Computed values

- BiLiCl6 (#149): DFT (LDA) lowest ω_opt(Γ) (< 0 if imaginary) 44.37 cm-1